| compound | space group | system | theory | mixing energy [meV/atom] | interaction parameter [eV per shared site] | density [g/cm³] | volume above Vegard's law [%] |
|---|---|---|---|---|---|---|---|
| CdxZn1−xS (x = 0.5) | P6_3mc | disordered solid solution | r²SCAN+rVV10 | 15.0 | 0.120 | 4.56 | -0.3 |